Computed values

a dielectric-dependent hybrid + SOC gives the β-Ga1.75Al0.25O3/β-Ga2O3 interface on β-Ga2O3(001) a conduction band offset Ec(β-Ga2O3) − Ec(β-Ga1.75Al0.25O3) of -0.177 eV, a computed energy gap of β-Ga1.75Al0.25O3 of 5.231 eV and a computed energy gap of β-Ga2O3 of 5.041 eV.